## zinc-blende ZnTe (100) grown on chalcopyrite ZnSnSb2 (100), fit 3
HSE06 hybrid DFT results
remark: not checked against measurements
valence band step from ZnSnSb2 to ZnTe: -0.52 eV
conduction band step from ZnSnSb2 to ZnTe: 1.16 eV

## tetragonal ZnGa2S4 (100) grown on tetragonal CuInS2 (103)
r2SCAN+rVV10 with HSE06 band edges results
valence band step from CuInS2 to ZnGa2S4: -0.896 eV
conduction band step from CuInS2 to ZnGa2S4: 1.49 eV

## tetragonal AlInP2 (112) [zincblende (110)] grown on cubic Si (110), fit 2
r2SCAN+rVV10 with HSE06 band edges results
remark: not checked against measurements
valence band step from Si to AlInP2: -0.51 eV
conduction band step from Si to AlInP2: 0.56 eV

## monoclinic As2Te3 (100) grown on cubic Ge (111), fit 2
r2SCAN+rVV10 with HSE06 band edges results
valence band step from Ge to As2Te3: -0.344 eV
conduction band step from Ge to As2Te3: -0.350 eV

## rhombohedral CuGaO2 (01-12) grown on spinel ZnCr2O4 (100)
r2SCAN+rVV10 with HSE06 band edges results
valence band step from ZnCr2O4 to CuGaO2: 0.41 eV
conduction band step from ZnCr2O4 to CuGaO2: -1.40 eV

## triclinic Te3SeO8 (001) grown on tetragonal AlInAs2 (100) [zincblende (110)]
r2SCAN+rVV10 with HSE06 band edges results
valence band step from AlInAs2 to Te3SeO8: -1.84 eV
conduction band step from AlInAs2 to Te3SeO8: 0.68 eV

## Pnma LaBO3(101) on I4/mmm Ba2ZrS4(001)
r2SCAN+rVV10 with HSE06 band edges results
valence band step from Ba2ZrS4 to LaBO3: -2.02 eV
conduction band step from Ba2ZrS4 to LaBO3: 3.35 eV

## R-3m BaNiF6(11-20) on C2/c SrSiO3(10-1)
r2SCAN+rVV10 with HSE06 band edges results
valence band step from SrSiO3 to BaNiF6: -2.27 eV
conduction band step from SrSiO3 to BaNiF6: -4.74 eV